Formula; Symmetry; Theory; Cell volume V (Z = 1) [Å³]
γ′-Ni3Al; Pm-3m; MEAM (force field); 45.50